Calculated properties

r2SCAN predicts that Rh2AuSn4 in R-3m has a conventional cell volume (hexagonal axes) of 440.4 Å³, a number of formula units Z of 3 and a volume per atom of 20.97 Å³.

r2SCAN+rVV10 predicts that Cs2CrSnBr6 in P4/mmm has a conventional cell volume (Z = 1) of 337.8 Å³.

r2SCAN predicts that CuHgH2F6 in P21/c has a conventional cell volume of 242.4 Å³, a number of atoms in the cell of 20 and a volume per atom of 12.12 Å³.

PBEsol predicts that HfZr3B4 in Cm has a conventional cell volume of 208.9 Å³ and a number of atoms in the cell of 16.

PET-OMat-S (machine-learned potential) predicts that stannite Ag2CdSnSe4 has a conventional cell volume of 462.9 Å³, a number of formula units Z of 2 and a volume per atom of 28.93 Å³.

rev-vdW-DF2 predicts that ScInN2 in R-3m has a conventional cell volume (hexagonal axes) of 292.9 Å³, a number of formula units Z of 6 and a volume per atom of 12.20 Å³.

r2SCAN predicts that antifluorite Rb2O in Fm-3m has a conventional cell volume of 307.4 Å³ and a number of atoms in the cell of 12.

r2SCAN+rVV10 gives Rb3Tl3MgBr8 in R-3m a conventional cell volume (hexagonal axes, 45 atoms) of 1749 Å³.